AlV<sub>4</sub>MgC<sub>2</sub> [P-6m2, hexagonal] by GGA-PBEsol => unit cell volume 98.75 Å³, number of formula units Z 1
HgCd<sub>2</sub>STe<sub>2</sub> [Imm2, orthorhombic] by r²SCAN => unit cell volume 383.0 Å³, number of formula units Z 2, volume per atom 31.92 Å³
nickeline (nickel arsenide) by SevenNet-0 (machine-learned potential) => unit cell volume 57.77 Å³, number of atoms in the cell 4
SnGeSi2O8 [P2/m] by rigid-ion Morse (force field) => unit cell volume 227.9 Å³, number of atoms in the cell 24, volume per atom 9.496 Å³